fresnoite-type V₃Cs₂O₈; r2SCAN+U; net magnetic moment: 0.08 μB per atom